HfCuGa (P63mc)
functional: r²SCAN
field gradient Vzz (Hf): -19.6 ×10²¹ V/m²
field gradient's asymmetry (Hf): 0.00
quadrupole coupling size (Hf): 1595 MHz
highest NQR line (Hf): 342 MHz
field gradient Vzz (Cu): 0.52 ×10²¹ V/m²
field gradient's asymmetry (Cu): 0.00

Sc₂MgRh intermetallic (Immm, orthorhombic)
functional: r²SCAN
field gradient Vzz (Sc): -1.92 ×10²¹ V/m²
field gradient's asymmetry (Sc): 0.45
quadrupole coupling size (Sc): 10.2 MHz
highest NQR line (Sc): 2.14 MHz
field gradient Vzz (Mg): 1.14 ×10²¹ V/m²
field gradient's asymmetry (Mg): 0.58